When hexagonal cadmium selenide (11$\bar{2}$0) covered by orthorhombic scandium monosilicide (111) is calculated with r2SCAN+rVV10, the shortest distance across is 2.58 Å and the interface dipole is -0.46 eV.
We ran r2SCAN+rVV10 on rhombohedral bismuth selenide (0001) covered by hexagonal hafnium(0001) and found that its shortest distance across is 2.60 Å and its interface dipole is -0.58 eV.
When P6322 CaTa4O11(11-20) on C2/c V2Se9(110) is calculated with r2SCAN+rVV10, the shortest distance across is 1.89 Å.
When cubic cesium fluoride (110) covered by monoclinic niobium triselenide (001) is calculated with r2SCAN+rVV10, the shortest distance across is 2.55 Å and the interface dipole is 0.743 eV.
When tetragonal tantalum arsenide (001) covered by fcc platinum(111) is calculated with r2SCAN+rVV10, the shortest distance across is 2.57 Å and the contact potential is 1.43 eV.
When Pnma TiSi(001) on Pmn21 Cu3AsS4(010) is calculated with r2SCAN+rVV10, the shortest distance across is 2.18 Å and the interface dipole is -1.14 eV.
We ran r2SCAN+rVV10 on Pnma LaYO3(100) on I4mm Pb2ZrTiO6(100) [perovskite (110)] and found that its shortest distance across is 1.96 Å.
When tetragonal strontium hydride bromide (001) covered by cubic Laves phase PrPt$_2$(100) is calculated with r2SCAN+rVV10, the shortest distance across is 2.77 Å and the interface dipole is 0.512 eV.
When trigonal germanium dioxide (10$\bar{1}$0) covered by cubic magnesium stannide (111) is calculated with r2SCAN+rVV10, the shortest distance across is 1.90 Å and the interface dipole is -1.41 eV.
We ran r2SCAN+rVV10 on zinc-blende aluminum antimonide (110) covered by trigonal Sb$_2$Te(0001) and found that its shortest distance across is 2.72 Å and its interface dipole is -0.266 eV.
When tetragonal magnesium fluoride (100) covered by trigonal beryllium fluoride (10$\bar{1}$0) is calculated with r2SCAN+rVV10, the shortest distance across is 1.59 Å.
We ran r2SCAN+rVV10 on antifluorite sodium telluride (111) covered by orthorhombic trinickel boride (010) and found that its shortest distance across is 2.55 Å and its interface dipole is 2.23 eV.
We ran r2SCAN+rVV10 on cubic silicon(111) covered by chalcopyrite magnesium germanium arsenide (110) and found that its shortest distance across is 2.33 Å.
We ran r2SCAN+rVV10 on P63/mmc Mo2GaC(0001) on R-3 CrBr3(0001) and found that its shortest distance across is 2.64 Å and its interface dipole is -0.543 eV.
We ran r2SCAN+rVV10 on X$_1$-La$_2$SiO$_5$(010) covered by cubic MgAu(100) and found that its shortest distance across is 2.01 Å and its interface dipole is 1.43 eV.
We ran r2SCAN+rVV10 on tetragonal bismuth oxyselenide (103) covered by cubic YAG(110) and found that its shortest distance across is 1.79 Å.
When α-AlAsO$_4$(10$\bar{1}$2) covered by tetragonal pentaniobium trisilicide (110), fit 2 is calculated with r2SCAN+rVV10, the shortest distance across is 1.98 Å.
When cubic lithium antimonide (110) covered by tetragonal niobium arsenide (101), fit 3 is calculated with r2SCAN+rVV10, the shortest distance across is 2.44 Å and the interface dipole is 0.710 eV.
We ran r2SCAN+rVV10 on hexagonal gallium nitride (10$\bar{1}$0) covered by orthorhombic scandium monosilicide (001) and found that its shortest distance across is 1.76 Å and its interface dipole is -0.33 eV.
We ran r2SCAN+rVV10 on cubic barium sulfide (100) covered by hexagonal ruthenium(0001) and found that its shortest distance across is 2.46 Å and its interface dipole is 3.05 eV.
When P-4m2 Ga2AsP(001) [zincblende (100)] on I-42d ZnSiAs2(100), fit 4 is calculated with r2SCAN+rVV10, the shortest distance across is 2.32 Å and the interface dipole is 0.32 eV.
We ran r2SCAN+rVV10 on cubic lutetium oxide (100) covered by A15 trichromium silicide (100) and found that its shortest distance across is 1.87 Å and its interface dipole is 2.28 eV.
When tetragonal barium trisulfide (001) covered by hexagonal vanadium diboride (10$\bar{1}$2) is calculated with r2SCAN+rVV10, the shortest distance across is 1.87 Å and the interface dipole is -0.881 eV.
We ran r2SCAN+rVV10 on tetragonal barium calcium tungstate (001) covered by cubic YPt$_3$(100) and found that its shortest distance across is 2.37 Å and its interface dipole is 0.97 eV.
We ran r2SCAN+rVV10 on P6/mmm YSi2(11-20) on I41/amd LuVO4(100) and found that its shortest distance across is 1.75 Å and its interface dipole is -0.87 eV.
We ran r2SCAN+rVV10 on tetragonal copper tungsten sulfide (001) covered by hcp thallium(10$\bar{1}$0) and found that its shortest distance across is 3.01 Å and its interface dipole is -0.77 eV.
When Fm-3m TiN(100) on R-3 CaSnF6(01-12) is calculated with r2SCAN+rVV10, the shortest distance across is 1.95 Å and the interface dipole is -0.702 eV.
We ran r2SCAN+rVV10 on orthorhombic iron diselenide (010) covered by cubic YAG(110) and found that its shortest distance across is 2.21 Å.
When cubic scandium fluoride (100) covered by fcc platinum(100) is calculated with r2SCAN+rVV10, the shortest distance across is 2.23 Å and the interface dipole is 0.0419 eV.
When orthorhombic Ca$_2$Ga$_2$O$_5$(010) covered by trigonal silica(10$\bar{1}$0) is calculated with r2SCAN+rVV10, the shortest distance across is 1.60 Å.
When aragonite-type lanthanum borate (100) covered by trigonal platinum diselenide (0001) is calculated with r2SCAN+rVV10, the shortest distance across is 2.75 Å and the interface dipole is 0.113 eV.
When rhombohedral Ba$_3$As$_2$O$_8$(0001) covered by fcc gold(111) is calculated with r2SCAN+rVV10, the shortest distance across is 3.17 Å and the interface dipole is 1.62 eV.